Simulation summary

Compound; Space group; Functional; Sommerfeld constant from r2SCAN with any spin-orbit coupling correction included [mJ/(mol K²)]; T_c (anisotropic Eliashberg, r2SCAN, any SOC correction included) [K]; λ_ep; Superconducting critical temperature T_c from the isotropic Eliashberg equations [K]; r2SCAN Fermi-surface spread of the superconducting gap Δ_k, including any spin-orbit correction [%]; Defect-free London length λ_L calculated with r2SCAN, including the spin-orbit correction if any [nm]
Sn2S3; P-3m1, trigonal; Eliashberg theory (on r2SCAN's linear response, with PBEsol's spin-orbit correction); 3.02; 1.1; 0.55; 0.7; 124; 136